Simulation summary

Q: What does PET-MAD-S 1.6 (machine-learned potential) give for SrPd2GaSn [P4/nmm]?
A: The volume of the unit cell is 218.5 Å³, the number of atoms in the cell is 10 and the volume per atom is 21.85 Å³.

Task: estimate the DFT-r2SCAN result for RbMoSeO6 [No. 149].
Answer: cell volume (9 atoms) 142.3 Å³

Task: estimate the DFT-r2SCAN result for Sr23PbNb4O32 [No. 8].
Answer: volume of the conventional unit cell 2087 Å³, number of formula units Z 2 and volume per atom 17.39 Å³

Task: estimate the DFT-PBE result for SrRu4Rh2As4 [No. 38].
Answer: volume of the unit cell (Z = 2) 350.9 Å³ and volume per atom 15.95 Å³